Calculated properties

ZrPt2S3Se3 [P3m1] by vdW-DF -> cell volume per atom 23.4 Å³/atom
Sr2Cu2CoO2S2 [I4/mmm] by DFT (r2SCAN) -> separation of the two highest valence bands in the VBM spin channel 0.02 eV
ordered Cs0.5Li0.5Cl [P4/nmm] by hybrid DFT (HSE06) -> calculated bandgap energy 6.64 eV
SrCa2Zn2Ga2 [R-3m], neutral native gallium interstitial, 28-atom cell by hybrid DFT (HSE06) -> electronic density of states near the Fermi level (within about 0.4 eV) 0.292 states/eV per atom
Ir2Si [Fm-3m] by DFT (r2SCAN) -> Drude plasma frequency 9.12 eV, square root of the mean-square Fermi velocity 7.74 ×10⁵ m/s, electrical resistivity times electron MFP 5.19 ×10⁻¹⁶ Ω m²
Th2FeB10 [Pbam] by DFT (r2SCAN) -> ε′(633 nm) 7.8, absorptive part ε2 of the complex permittivity for 633 nm light 12
V2MoO8 [C2/m] by r2SCAN+SOC (remark: The undoped crystal's own electrons and holes change the coefficient by 10 μV/K or more up to 10²⁰ per cm³ at 300 K, up to 10²¹ at 600 K and up to 10²¹ at 900 K, and the second set's often at heavier doping and lower temperature too. Those values, of which some even have their sign reversed, hang on the gap, and on giving electrons and holes the same relaxation time. r2SCAN usually makes a gap too narrow) -> σ3/τ (undoped, 300 K) 0.0033 ×10¹⁸ per Ω m s, σ3/τ (undoped, 600 K) 0.019 ×10¹⁸ per Ω m s, σ3/τ (undoped, 900 K) 0.044 ×10¹⁸ per Ω m s
Ti3Au [P4/mmm], -1% biaxial strain in the (001) plane by PBEsol+DMFT -> calculated bandgap energy 0.00 eV; vs lab value: unstrained Ti3Au (A15, Pm-3n): band gap 0 eV (a metal, no gap)
ScInTe3 [Cmc21], Mg on In's site by r2SCAN+rVV10 with HSE06 band edges -> ε(0/−1) − Ev 0.03 eV, Ec − ε(0/−1) 1.13 eV
CdBeSe2 [I-42d] by DFT (r2SCAN) -> compression modulus 64 GPa
RbBeF3 [P212121] by DFT (r2SCAN) -> me* 0.58 m_e
ZnTi(BO3)2 [P21/c], boron vacancy by hybrid DFT (HSE06) (remark: further charges may be stable) -> ε(+2/+1) − Ev 1.27 eV, Ec − ε(+2/+1) 3.12 eV, ε(+1/0) − Ev 1.61 eV, Ec − ε(+1/0) 2.78 eV, ε(0/−3) − Ev 2.09 eV, Ec − ε(0/−3) 2.30 eV
CoTi(SO4)3 [Cc] by r2SCAN+U -> shear modulus of elasticity 32.3 GPa, Young's modulus of elasticity 83.4 GPa, Poisson ratio 0.29, ρ_calc 2.83 g/cm3, bulk modulus B 56.2 GPa, elastic anisotropy index Aᵁ 3.1
Sr3TaVO8 [R3m] by hybrid DFT (HSE06) -> min. optical phonon freq. at Γ (imag. as negative) -130.5 1/cm
La3Au9In2 [Immm] by DFT (r2SCAN) (remark: metallic, and in good metals electrons carry most of the heat) -> Pugh's ratio B/G 6.12, longitudinal speed of sound 3.09 km s⁻¹, shear sound velocity 1.13 km s⁻¹, average acoustic velocity 1.28 km s⁻¹, θD 135 K, κL,min 0.37 W/m·K
C26H16N8O2 [P-1] by r2SCAN+rVV10 -> 24 component of the elastic stiffness tensor in Voigt notation -6.1 GPa, 25 component of the elastic stiffness tensor in Voigt notation 2.8 GPa, 26 component of the elastic stiffness tensor in Voigt notation 4.6 GPa, 34 component of the elastic stiffness tensor in Voigt notation -4.5 GPa, 35 component of the elastic stiffness tensor in Voigt notation 4.6 GPa, 36 component of the elastic stiffness tensor in Voigt notation 5.6 GPa
GaSc2Al3N6 [P3m1] by PET-OMAD-S (machine-learned potential) (remark: without LO-TO splitting) -> top zone-centre optical mode 766 1/cm
RbTl(SO4)2 [R32] by r2SCAN shifted to the HSE06 gap -> refractive index for 589 nm light polarised normal to the c axis 1.71, n (E ∥ c, λ = 589 nm) 1.78
CuGa2AsS2 [I-4m2], +1% uniaxial strain along [100] by DFT (PBEsol) (remark: doubtful: the gap is so narrow that the bands may be crossed or inverted) -> calculated lowest direct bandgap 0.032 eV
BaGaAlO4 [C2], free holes by r2SCAN+SOC -> S (300 K, doping 1e+18 cm⁻³) 666 uV/K, S (300 K, doping 1e+19 cm⁻³) 469 uV/K, S (300 K, doping 1e+20 cm⁻³) 277 uV/K, S (300 K, doping 1e+21 cm⁻³) 119 uV/K
Ca3HfSnO7 [I4mm] by mBJ -> harmonic average of the effective mass of holes over crystal directions 1.657 m_e
Hf4SiC2S [P-6m2] by DFT (PBEsol) -> min. optical phonon freq. at Γ (imag. as negative) 71.98 1/cm, ρab (phonon-limited, 300 K) 34.52 μΩ·cm, phonon-limited resistivity along the c axis at 300 K 56.26 μΩ·cm, electron-phonon interaction constant lambda 0.653, average distance an electron travels between collisions at 300 K 5.159 nm
Y2Ti2Co15 [R-3m] by DFT (r2SCAN) -> shortest Co–Co distance 2.40 Å, minimum Ti–Co interatomic distance 2.53 Å, minimum Y–Co interatomic distance 2.88 Å
PbB4O7 [Pmn21], carbon substitutional on oxygen, site 4b at 0.22 0.87 0.32 by r2SCAN with HSE06 band edges (remark: further charges may be stable) -> ε(+4/+2) − Ev 1.37 eV, Ec − ε(+4/+2) 4.26 eV, ε(+2/0) − Ev 1.66 eV, Ec − ε(+2/0) 3.96 eV, ε(0/−1) − Ev 1.95 eV, Ec − ε(0/−1) 3.67 eV
PtCrSbO6 [P42nm] by r2SCAN+U -> magnitude of the Sb quadrupole coupling constant 74.9 MHz, Sb NQR frequency ν_NQR (highest line) 19.9 MHz
Li2TcO3 [C2/c] by DFT (r2SCAN) -> energy above the hull (EAH) 10 meV/atom, cohesive energy (E_coh) 5.00 eV atom⁻¹, ρ_calc 4.99 g/cm3
MnZn3Te4 [P-42m], +1.6% biaxial strain in the (110) plane by DFT (r2SCAN) -> maximum zone-centre vibrational frequency of the computational cell 205.7 1/cm, highest spin moment of any atom 4.499 μB, strain energy 3.998 meV/atom, mean biaxial stress (tension positive) 1.355 GPa
KTb(SeO4)2 [P-3] by DFT (r2SCAN) -> cell volume per atom 17.0 Å³/atom
SrGaSn3 [C2/m] by DFT (r2SCAN) -> electronic density of states at the Fermi level N(EF) 0.39 per eV per atom
NiAu7 [Fm-3m] by SCAN (remark: doubtful: it includes the strain energy of another functional's geometry) -> formation enthalpy 0.07 eV atom⁻¹
BaPdPtSn [R3m] by DFT (r2SCAN) -> principal EFG component Vzz at the Ba site -15.1 ×10²¹ V/m², quadrupole asymmetry parameter for barium 0.00, magnitude of the Ba quadrupole coupling constant 86.4 MHz, Ba NQR frequency ν_NQR (highest line) 43.2 MHz, principal EFG component Vzz at the Pd site 9.33 ×10²¹ V/m², quadrupole asymmetry parameter for palladium 0.00
5H-CaAlSi [P-6m2] by DFT (r2SCAN) -> shear modulus of elasticity 42.7 GPa, Young's modulus of elasticity 103 GPa, Poisson ratio 0.21, ρ_calc 2.37 g/cm3, bulk modulus B 53.1 GPa, elastic anisotropy index Aᵁ 0.47